DFT results

Mn₃RbCs₂Cl₉ [R-3m]
functional: r2SCAN+U+rVV10
electron effective mass mn* (density of states): 5.7 m_0
conduction band effective density of states Nc at 300 K: 3.4e+20 cm⁻³
gap to the next-higher conduction band in the same spin channel: 0.01 eV
valence-band hole effective mass: 7.1 m_0
valence-band density-of-states effective mass: 11 m_0
effective density of states in the valence band at 300 K: 9e+20 cm⁻³

PtSr₂N₂ [I4/mmm]
functional: DFT-r2SCAN
√⟨u²⟩ per Cartesian component for Sr at 298 K: 0.085 angstrom
√⟨u²⟩ per Cartesian component for Pt at 298 K: 0.080 angstrom
√⟨u²⟩ per Cartesian component for N at 298 K: 0.094 angstrom